Computed values

formula & space group & method & calculated Eg (DD-RSH-CAM) [eV] \\
\hline
Ba2AsF & P21/c, monoclinic & DD-RSH-CAM & 2.30 \\